Calculated properties

r²SCAN+rVV10 run on MoCrSe₄ (P-6m2), T = 300 K (remark: metallic, and in good metals electrons carry most of the heat; the lattice part leaves out scattering by electrons, so may be too high) finished: lattice heat conductivity = 27 W/(m·K), monoisotopic lattice thermal conductivity = 29 W/(m·K), phonon thermal conductivity κph in grains of size 100 nm = 13 W/(m·K), lattice contribution to the thermal diffusivity = 15 mm²/s, CV/V = 1.85 MJ/(m³ K), heat-capacity-weighted anharmonic linewidth (% of frequency) = 0.54
DFT-r2SCAN run on Ga₃AgCa₄ (Pmm2) finished: bulk modulus = 38 GPa
r²SCAN+U+rVV10 run on InScMnBr₆ (P312) finished: average net Bader charge per Mn atom = 1.36 e, average net Bader charge per Sc atom = 1.92 e, average net Bader charge per In atom = 0.79 e, average net Bader charge per Br atom = -0.68 e
DFT-r2SCAN run on GaPd₂Ca₅ (I4/mcm) finished: palladium 4d occupation number per atom = 9.7, band center ε_4d − EF of occupied Pd states = -2.98 eV, gallium 4s occupation number per atom = 1.7, band center ε_4s − EF of occupied Ga states = -5.69 eV, gallium 4p occupation number per atom = 3.6, band center ε_4p − EF of occupied Ga states = -0.99 eV